First-principles data

When orthorhombic Y2ScAlN4 [Pmmm] is calculated with MACE-MPA-0+D3(BJ) (machine-learned potential), the lowest zone-center optical phonon frequency (negative if imaginary) is -332.8 cm-1.
When orthorhombic Cu2Ag3 [Immm] is calculated with EAM (force field), the lowest zone-center optical phonon frequency (negative if imaginary) is 61.20 cm-1.
We ran PET-MAD-S 1.6 (machine-learned potential) on rhombohedral Na2MgHgF6 [R3] and found that its lowest zone-center optical phonon frequency (negative if imaginary) is 97.16 cm-1.
We ran DFT (PBEsol) on orthorhombic BeHgS2 [Pmc2_1] and found that its lowest zone-center optical phonon frequency (negative if imaginary) is 30.51 cm-1.
We ran MACE-MPA-0 (machine-learned potential) on trigonal Ca3LaAl8 [P3m1] and found that its lowest zone-center optical phonon frequency (negative if imaginary) is 99.39 cm-1.
When tetragonal Cd2Zn2SeTe3 [P-4m2] is calculated with DFT (PBEsol), the lowest zone-center optical phonon frequency (negative if imaginary) is 27.45 cm-1.
When Rb2CaMgF6 [Fm-3m] (at 1.5 GPa) is calculated with r2SCAN meta-GGA, the lowest zone-center optical phonon frequency (negative if imaginary) is 86.01 cm-1.
We ran PET-OMat-S (machine-learned potential) on orthorhombic Ru4Al3Si [Pmmm] and found that its lowest zone-center optical phonon frequency (negative if imaginary) is 110.4 cm-1.
We ran DFT (PBEsol) on monoclinic Ga4NP2As [Cm] (under biaxial strain of +1.2% in the (001) plane) and found that its lowest zone-center optical phonon frequency (negative if imaginary) is 72.53 cm-1.
When tetragonal Y4Au3Li [P4/mmm] (under biaxial strain of -1.2% in the (001) plane) is calculated with HSE06 hybrid DFT, the lowest zone-center optical phonon frequency (negative if imaginary) is 40.08 cm-1.
When trigonal HfZrSe2Te2 [P-3m1] is calculated with rVV10, the lowest zone-center optical phonon frequency (negative if imaginary) is 23.45 cm-1.
When Pt2AgZn [P4/mmm] (at 6 GPa) is calculated with HISS, the lowest zone-center optical phonon frequency (negative if imaginary) is 79.50 cm-1.
We ran PET-OMAD-S (machine-learned potential) on cubic TeN2 [Fd-3m] and found that its lowest zone-center optical phonon frequency (negative if imaginary) is -266.3 cm-1.
We ran PET-OMAD-S (machine-learned potential) on MgYScIn [F-43m] and found that its lowest zone-center optical phonon frequency (negative if imaginary) is 139.2 cm-1.
When rhombohedral Ba2AuP [R3m] is calculated with r2SCAN meta-GGA, the lowest zone-center optical phonon frequency (negative if imaginary) is 49.94 cm-1, the lattice thermal conductivity at room temperature, averaged over x, y and z is 1.022 W/(m K), the in-plane (⊥ c) lattice thermal conductivity at room temperature is 1.135 W/(m K), the c-axis component of the lattice thermal conductivity tensor at room temperature is 0.796 W/(m K) and the average lattice thermal conductivity of the isotopically pure crystal at room temperature is 1.023 W/(m K).
When Ag2Cu3Al [P2/m] is calculated with DFT (PBEsol), the lowest zone-center optical phonon frequency (negative if imaginary) is 61.44 cm-1.
When hexagonal NbIrSi [P-62m] is calculated with MACE-MPA-0 (machine-learned potential), the lowest zone-center optical phonon frequency (negative if imaginary) is 79.79 cm-1.
We ran SevenNet-l3i5 (machine-learned potential) on hexagonal Y2Cu2GeSn [P-6m2] and found that its lowest zone-center optical phonon frequency (negative if imaginary) is -69.89 cm-1.
We ran HSE06 hybrid DFT on monoclinic GePb4C [Cm] and found that its lowest zone-center optical phonon frequency (negative if imaginary) is 21.46 cm-1.
We ran MACE-MPA-0 (machine-learned potential) on orthorhombic YZn2GaAl [Imm2] and found that its lowest zone-center optical phonon frequency (negative if imaginary) is 77.27 cm-1.
We ran r²SCAN+D3(BJ) on monoclinic SnCl3 [C2/m] (under 4 GPa pressure) (remark: doubtful: the cells may differ in a second way, such as a distortion that only some of them made, so their differences needn't come from the stated change) and found that its lowest zone-center optical phonon frequency (negative if imaginary) is 27.25 cm-1.
When rhombohedral ordered CdSe0.4Te0.6 [R3m] is calculated with r2SCAN meta-GGA, the lowest zone-center optical phonon frequency (negative if imaginary) is 21.46 cm-1.
When tetragonal Ga2AlBN4 [P-42m] is calculated with HSE06 hybrid DFT, the lowest zone-center optical phonon frequency (negative if imaginary) is 208.3 cm-1.
We ran PET-OMat-S (machine-learned potential) on Sn5Se3Te2 [Immm] (on the lattice of Pb5Se3Te2) and found that its lowest zone-center optical phonon frequency (negative if imaginary) is -73.64 cm-1.
When monoclinic vanadium(V) sulfide (V2S5) [P2_1/m] is calculated with r²SCAN+D3(BJ), the lowest zone-center optical phonon frequency (negative if imaginary) is 75.76 cm-1.
We ran r²SCAN+rVV10 on monoclinic Ca2SnI6 [C2/m] and found that its lowest zone-center optical phonon frequency (negative if imaginary) is 26.14 cm-1.
When PtCoO2 delafossite ((10-10) in-plane biaxial strain of +3%, no out-of-plane cell relaxation) is calculated with HSE06 hybrid DFT, the lowest zone-center optical phonon frequency (negative if imaginary) is 162.6 cm-1.
We ran MACE-MPA-0 (machine-learned potential) on Ir3Si [P4/mmm] and found that its lowest zone-center optical phonon frequency (negative if imaginary) is 63.17 cm-1.
When Ag2SiSe3 [P21/c] (-2.4% uniaxial strain along [010]) is calculated with r2SCAN meta-GGA, the lowest zone-center optical phonon frequency (negative if imaginary) is 23.14 cm-1.
When hexagonal FrLuTe2 [P6_3/mmc] is calculated with HISS, the lowest zone-center optical phonon frequency (negative if imaginary) is 25.10 cm-1.
We ran DFT (PBEsol) on CuAu-ordered copper aluminium disulphide (under 3 GPa pressure) and found that its lowest zone-center optical phonon frequency (negative if imaginary) is 95.32 cm-1, its lattice thermal conductivity at room temperature, averaged over x, y and z is 11.97 W/(m K), its in-plane (⊥ c) lattice thermal conductivity at room temperature is 12.87 W/(m K), its c-axis component of the lattice thermal conductivity tensor at room temperature is 10.19 W/(m K) and its average lattice thermal conductivity of the isotopically pure crystal at room temperature is 12.09 W/(m K).
We ran r2SCAN meta-GGA on rhombohedral CdZn6S7 [R3m] (+5.4% shear, axes [11-20] and [0001]) and found that its lowest zone-center optical phonon frequency (negative if imaginary) is 29.68 cm-1.